Task: estimate the HSE06 hybrid DFT result for Ni4SrO8 (R-3m).
Answer: volume of the unit cell (hexagonal axes) 494.1 Å³ and number of atoms in the cell 39